Calculated properties

defect chalcopyrite Al<sub>2</sub>HgSe<sub>4</sub> was studied in DFT-PBE, where its unit-cell volume (Z = 2) equals 376.6 Å³ and its volume per atom equals 26.90 Å³.